Computed values

According to DFT (r2SCAN), RhPt2Cu [R-3m] has a mean Bader basin volume (Rh) of 13.8 Å³, a mean Bader basin volume (Pt) of 15.9 Å³ and a mean Bader basin volume (Cu) of 10.8 Å³.